| Formula | Symmetry | System | Theory | Electron work function [eV] |
|---|---|---|---|---|
| orthorhombic Mn4Fe3Al intermetallic | Pmmm, no. 47 | (112) surface | r2SCAN | 4.64 |
| orthorhombic Sr3Pd2As3 (strontium palladium arsenide) | Cmcm, no. 63 | (110) surface, 8.1 Å film | PBEsol | 3.28 |
| cubic Li2ZnGa intermetallic | F-43m, no. 216 | (110) surface | r2SCAN | 3.97 |
| triclinic Sc12Ti5N18 (scandium titanium nitride) | P-1, no. 2 | (03-1) surface | r2SCAN | 2.89 |
| tetragonal Nb5Ni4P4 (niobium nickel phosphide) | I4/m, no. 87 | (110) surface, top layer Ni, then NbNiP | r2SCAN | 4.12 |
| monoclinic Sc5O6 (scandium oxide) | C2/m, no. 12 | (001) surface | r2SCAN | 3.25 |
| Fe6CoSi | P4/mmm | (112) surface | r2SCAN | 4.81 |
| cubic BaRuGa3 intermetallic | Pm-3m, no. 221 | (100) surface | PBEsol | 2.88 |
| La2Fe3 | P-3m1 | (10-10) surface, 3.5 Å film | r2SCAN | 3.31 |
| trigonal bismuth monotelluride (BiTe) | P-3m1, no. 164 | (0001) surface | r2SCAN+D4 | 4.58 |
| monoclinic V4Cr3 intermetallic | Cm, no. 8 | (010) surface, 5.8 Å film | MS-PBEl | 3.84 |
| tetragonal Pt4Ni5 intermetallic | I4/mmm, no. 139 | (100) surface, 11.7 Å film | r2SCAN | 4.73 |
| orthorhombic CaMoO3 (calcium molybdenum oxide) | Pnma, no. 62 | (100) surface | r2SCAN | 3.71 |
| tetragonal TiW2Au intermetallic | P42/mmc, no. 131 | (001) surface | r2SCAN | 4.19 |
| hexagonal Zr6NiGa2 intermetallic | P-62m, no. 189 | (0001) surface, top layer Zr3Ga2, then Zr3Ni | r2SCAN | 3.27 |
| TaNb2VN4 | P-6m2 | (11-20) surface, 4.3 Å film | HSE06 | 3.92 |